{"compound": "Pt1 Si2 V2", "space_group": "P4/mbm", "method": "r²SCAN", "nearest neighbours (Si–Si) [Å]": 2.30, "nearest neighbours (Pt–Si) [Å]": 2.38, "nearest neighbours (V–Si) [Å]": 2.57}
{"compound": "Rb3CuTe2", "space_group": "R-3c", "method": "r2SCAN+rVV10", "nearest neighbours (Cu–Te) [Å]": 2.42, "nearest neighbours (Rb–Te) [Å]": 3.62}
{"compound": "Ge1 Nb14 W1", "space_group": "Cmmm", "method": "r²SCAN", "nearest neighbours (Nb–W) [Å]": 2.79, "nearest neighbours (Nb–Ge) [Å]": 2.82, "nearest neighbours (Nb–Nb) [Å]": 2.82}
{"compound": "AgZn2MnSe4", "space_group": "I-42m", "method": "r²SCAN", "nearest neighbours (Zn–Se) [Å]": 2.45, "nearest neighbours (Mn–Se) [Å]": 2.47, "nearest neighbours (Ag–Se) [Å]": 2.61}
{"compound": "Ca2 Ce1 N4 Nb1", "space_group": "P2/m", "method": "r²SCAN", "nearest neighbours (Nb–N) [Å]": 2.14, "nearest neighbours (Ce–N) [Å]": 2.36, "nearest neighbours (Ca–N) [Å]": 2.44}
{"compound": "LaScMg6", "space_group": "P4/mmm", "method": "r²SCAN", "nearest neighbours (Mg–Mg) [Å]": 3.09, "nearest neighbours (Sc–Mg) [Å]": 3.09, "nearest neighbours (La–Mg) [Å]": 3.25}
{"compound": "filled skutterudite Co4InSb12", "method": "r²SCAN", "nearest neighbours (Co–Sb) [Å]": 2.55, "nearest neighbours (In–Sb) [Å]": 3.38}
{"compound": "Ge", "space_group": "I4/mmm", "method": "r²SCAN", "nearest neighbours (Ge–Ge) [Å]": 2.45}
{"compound": "Cs4HgCl6", "space_group": "P4/mnc", "method": "r2SCAN+rVV10", "nearest neighbours (Hg–Cl) [Å]": 2.39, "nearest neighbours (Cs–Cl) [Å]": 3.40}
{"compound": "Nb1 Pt4 V1", "space_group": "Pmmm", "method": "r²SCAN", "nearest neighbours (Pt–Pt) [Å]": 2.69, "nearest neighbours (V–Pt) [Å]": 2.75, "nearest neighbours (Nb–Nb) [Å]": 2.77}
{"compound": "Mg2Ga13", "space_group": "R-3m", "method": "r²SCAN", "nearest neighbours (Ga–Ga) [Å]": 2.56, "nearest neighbours (Mg–Ga) [Å]": 2.81}
{"compound": "Ga2GePo", "space_group": "I-42d", "method": "r2SCAN+rVV10", "nearest neighbours (Ga–Ge) [Å]": 2.44, "nearest neighbours (Ga–Po) [Å]": 2.82}
{"compound": "Mn2 O6 Sn1 Tl1", "space_group": "P1", "method": "r2SCAN+U", "nearest neighbours (Mn–O) [Å]": 1.95, "nearest neighbours (Sn–O) [Å]": 2.01, "nearest neighbours (Tl–O) [Å]": 2.17}
{"compound": "quadruple perovskite SrCu3Ru4O12", "method": "r²SCAN", "nearest neighbours (Cu–O) [Å]": 1.92, "nearest neighbours (Ru–O) [Å]": 2.00, "nearest neighbours (Sr–O) [Å]": 2.66}
{"compound": "Ga1 P1 Pt5", "space_group": "P4/mmm", "method": "r²SCAN", "nearest neighbours (Pt–P) [Å]": 2.43, "nearest neighbours (Pt–Ga) [Å]": 2.77}
{"compound": "Cu3 Ge4 La2 Pd1", "space_group": "P-4m2", "method": "r²SCAN", "nearest neighbours (Cu–Ge) [Å]": 2.44, "nearest neighbours (Pd–Ge) [Å]": 2.52, "nearest neighbours (La–Ge) [Å]": 3.27}